Formula; Symmetry; System; Method; Enthalpy of formation [eV/atom]; experimental value
lithium actinium indium oxide (Li2AcInO4); I-42m, No. 121; -; DFT-r2SCAN; -2.43; -
lead magnesium sulfide (Pb2MgS3); I4/mmm, No. 139; -; MACE-MPA-0 (machine-learned potential); -0.76; -
AgTaO3; R3c; -; HSE06, corrected for spin-orbit coupling; -2.08; -
CaB2SiO6; R-3, No. 148; -; DFT-PBEsol; -2.80; -
LiAlS2; P63/mmc; -; mBEEF; -1.21; -
Ti2NbPd8; C2/m; -; DFT-r2SCAN; -0.54; -
manganese hafnium telluride (MnHfTe4); P2/m, No. 10; -; r²SCAN+rVV10; -0.65; -
SiGeS4; P-3m1; 2 + 2 superlattice; r²SCAN+D3(BJ); -0.54; -
perovskite SrUO3; -; -; r²SCAN+U; -3.45; formation enthalpy -1672.6 kJ/mol (298.15 K)